Simulation summary

In3PAs2 (space group C222) by PET-MAD-S 1.6 (machine-learned potential) => unit-cell volume 659.7 Å³, number of formula units Z 4, volume per atom 27.49 Å³
palladium silicide (space group Pnma) by DFT (r2SCAN) => unit-cell volume 170.4 Å³, number of atoms in the cell 12
Na4Pd7Ga6 (space group Im-3m) by DFT (r2SCAN) => unit-cell volume 576.0 Å³, number of atoms in the cell 34
NiPtGe4 (space group P2_12_12) by rMS-RPBEl => unit-cell volume (12 atoms) 197.6 Å³, volume per atom 16.47 Å³
NbVPd8 (space group Cmmm) by PET-OMat-S (machine-learned potential) => unit-cell volume (20 atoms) 307.7 Å³
TaAl5 (space group R-3c) by DFT (LDA) => unit-cell volume (hexagonal axes) 560.6 Å³, number of formula units Z 6, volume per atom 15.57 Å³
thallium iodide (space group R-3) by r2SCAN+rVV10 => unit-cell volume (hexagonal axes) 1473 Å³, number of atoms in the cell 36
Ca2MgO3 (space group Immm) by mBEEF => unit-cell volume 151.6 Å³, number of formula units Z 2
VWO4 (space group Cmmm) by r2SCAN+U => unit-cell volume 131.0 Å³, number of formula units Z 2
NbCoGe (space group P63mc) by SOGGA11 => unit-cell volume 91.19 Å³, number of atoms in the cell 6
CuAuO3 (space group Cc) by r2SCAN+rVV10 => unit-cell volume (20 atoms) 225.8 Å³, volume per atom 11.29 Å³
MgMnTe2 (space group P-4m2) by AM05+U => unit-cell volume (4 atoms) 133.2 Å³
WP2 (space group Cmc21) by MS-B86bl => unit-cell volume 175.6 Å³, number of atoms in the cell 12
TbPt3Be2 (space group P6/mmm) by DFT-PBE => unit-cell volume (Z = 1) 90.96 Å³
Cd3Zn3S2TeSe3 (space group Pm) by DFT (r2SCAN) => unit-cell volume 305.3 Å³, number of atoms in the cell 12
β-Si3N4 (space group P63/m) by PET-OMAD-S (machine-learned potential) => unit-cell volume 146.8 Å³, number of atoms in the cell 14, volume per atom 10.49 Å³
Sr2Mg14Cd3 (space group R-3m) by DFT (r2SCAN) => unit-cell volume (hexagonal axes, Z = 3) 1409 Å³, volume per atom 24.72 Å³
silicon diselenide (space group Fdd2) by SevenNet-l3i5 (machine-learned potential) => unit-cell volume (72 atoms) 2304 Å³, volume per atom 32.00 Å³
Mg2LuAs2 (space group P-3m1) by SOGGA => unit-cell volume (5 atoms) 105.3 Å³
K2MoO(O2)F4 (space group Cmc21) by r2SCAN+rVV10 => unit-cell volume 599.6 Å³, number of atoms in the cell 40
Sr3Cu8Sn4 (space group P63mc) by DFT-PBEsol => unit-cell volume (Z = 2) 571.2 Å³
YTiCu6 (space group Pmm2) by DFT-PBEsol => unit-cell volume (8 atoms) 112.4 Å³
CsPrPt2 (space group R-3m) by DFT (r2SCAN) => unit-cell volume (hexagonal axes, 12 atoms) 384.0 Å³
LiCaSn (space group P6_3/mmc) by PET-OMAD-S (machine-learned potential) => unit-cell volume 152.7 Å³, number of formula units Z 2